## intermetallic VIr<sub>4</sub>Ni<sub>3</sub> (I4/mmm)
PET-OMat-S (machine-learned potential) results
cell volume (Z = 2): 207.7 Å³

## hafnium titanium molybdenum nitride HfTiMo<sub>2</sub>N<sub>2</sub> (Pm)
GGA-PBEsol results
unit cell volume: 74.89 Å³
number of formula units Z: 1
volume per atom: 12.48 Å³

## sodium zinc tin selenide Na<sub>2</sub>ZnSnSe<sub>4</sub> (Fmm2)
GGA-PBEsol results
unit cell volume (Z = 12): 2228 Å³

## SiBN2H (P21)
r²SCAN results
cell volume V (10 atoms): 121.0 Å³
volume per atom: 12.10 Å³

## AgInGa (Ima2)
r²SCAN results
volume of the conventional unit cell (12 atoms): 242.7 Å³
volume per atom: 20.22 Å³

## HInO<sub>2</sub> (Pmn2<sub>1</sub>)
GGA-PBEsol results
unit cell volume (8 atoms): 78.82 Å³
volume per atom: 9.852 Å³

## Cu<sub>2</sub>ZnSnSe<sub>2</sub>S<sub>2</sub> (C2)
r²SCAN results
unit-cell volume: 341.9 Å³
number of atoms in the cell: 16

## Zn<sub>4</sub>Se<sub>3</sub>S (P-43m)
GGA-PBEsol results
volume of the unit cell (8 atoms): 172.7 Å³

## Li<sub>4</sub>Ba<sub>2</sub>SrCaBi<sub>4</sub> (C2/m)
HSE results
conventional cell volume (24 atoms): 725.9 Å³

## CsCd2BO3BrCl (R3)
GGA-PBEsol results
unit cell volume (hexagonal axes): 735.3 Å³
number of atoms in the cell: 27
volume per atom: 27.23 Å³

## intermetallic Mo<sub>2</sub>W<sub>5</sub> (R-3m)
PET-MAD-S 1.6 (machine-learned potential) results
cell volume (hexagonal axes): 334.1 Å³
number of formula units Z: 3
volume per atom: 15.91 Å³

## MgZn3S2Se2 (P3m1)
PET-MAD-S 1.6 (machine-learned potential) results
volume of the conventional unit cell: 175.5 Å³
number of formula units Z: 1
volume per atom: 21.93 Å³